When the (331) surface of Ag2W2O7 in Fd-3m is calculated with DFT (r2SCAN), the surface energy per unit area is 0.93 J/m2.
When AlLaSeS in Pm, No. 6 (-1.6% biaxial strain in the (001) plane) is calculated with hybrid DFT (HSE06), the cell volume per atom is 23.2 Å³/atom.
We ran r2SCAN+rVV10 on fluorite-type PrH2(111) deposited on cubic Ar(111) and found that its shortest interatomic distance across the interface is 3.26 angstrom and its interface dipole Δ is 0.30 eV.
We ran DFT (r2SCAN) on Cu2MgGeSeTe3 in Cm, No. 8 (remark: doubtful) and found that its CBM effective mass is 0.30 m_0.
We ran r2SCAN+rVV10 on C5H4BrCl2CuN in C2/c, No. 15 and found that its bulk modulus B0 is 14 GPa.
When Sn3InZr12 in P4/mmm, No. 123 is calculated with DFT (r2SCAN), the 4d-projected local density of states at the Fermi level per eV per zirconium atom is 0.86, the 5s-projected local density of states at the Fermi level per eV per indium atom is 0.017, the 5p-projected local density of states at the Fermi level per eV per indium atom is 0.35, the 5s-projected local density of states at the Fermi level per eV per tin atom is 0.014 and the 5p-projected local density of states at the Fermi level per eV per tin atom is 0.34.
When Ru2B3 in P63/mmc, No. 194 is calculated with DFT (r2SCAN), the αV/3 at 300 K is 4.9 ppm/°C, the linear thermal expansivity α averaged over the range 300–1000 K is 6.5 ppm/°C, the direction-averaged linear thermal expansivity at 300 K from a full quasi-harmonic calculation is 5.0 ppm/°C, the mode-averaged Grüneisen parameter ⟨γ⟩ at T = 300 K is 1.47, the thermal pressure coefficient γV at 300 K is 4.4 MPa/K and the ZPE-induced relative change in equilibrium volume is 0.72 % of volume.
We ran r2SCAN+rVV10 on fcc Au(111) deposited on ε-GaSe(0001) (remark: this method failed a lab check: work of separation) and found that its work of separation is 0.493 J/m2.
We ran r2SCAN+rVV10 on BiAgCaSr in F-43m, No. 216 (at 300 K) and found that its median mean free path of heat-carrying phonons is 20 nm, its median velocity of the phonons responsible for heat conduction is 1.5 km s⁻¹ and its τ_median of heat-conducting phonons is 13 ps.
When PtRhNiHf in Pmmm, No. 47 is calculated with DFT (r2SCAN), the elastic tensor component C11 is 352 GPa, the elastic tensor component C12 is 177 GPa, the elastic tensor component C13 is 177 GPa, the elastic tensor component C22 is 329 GPa, the elastic tensor component C23 is 156 GPa and the elastic tensor component C33 is 343 GPa.
We ran r2SCAN+rVV10 on cubic InP(110) deposited on cubic Y2Ti2O7(110) and found that its work of separation is 0.389 J/m2, its shortest interatomic distance across the interface is 1.67 angstrom and its interface dipole Δ is 1.44 eV.
We ran DFT (r2SCAN) on Pd2Ta3 in I4/mmm, No. 139 and found that its unscreened Drude plasma frequency ħω_p is 5.10 eV, its unscreened plasma energy (minimum over polarisation directions) is 3.42 eV, its lowest plasmon energy is 16.13 eV, its fraction of incident sunlight absorbed by an opaque specimen is 41 %, its daylight transmission at 10 nm thickness is 23 % and its spectral width of the hyperbolic regime is 0.00 eV.
We ran r2SCAN and r2SCAN+rVV10 on InSeS in P21/c and found that its total (electronic + ionic) dielectric constant is 12.1.
When Sc3CSeF in P21/m, No. 11 is calculated with DFT (r2SCAN), the ωp is 2.52 eV, the √⟨v_F²⟩ is 2.85 ×10⁵ m/s, the λ × ρ0 is 23.5 ×10⁻¹⁶ Ω m², the plasma frequency along the direction where it is lowest is 1.38 eV, the highest plasma frequency ωp in any direction is 3.51 eV and the product of bulk resistivity and mean free path (ρ0λ) along the optimal axis is 12.6 ×10⁻¹⁶ Ω m².
We ran PET-OMat-S (machine-learned potential) on L12 Cu3Pd in Pm-3m, No. 221 (-2% uniaxial strain along [111]) and found that its E(ε) − E(0) is 3.448 meV atom⁻¹ and its tension-positive uniaxial stress is -4.305 GPa.
When CuBi2F12 in P-1, No. 2 is calculated with r2SCAN+rVV10, the magnetic moment per atom is 0.07 μ_B/atom.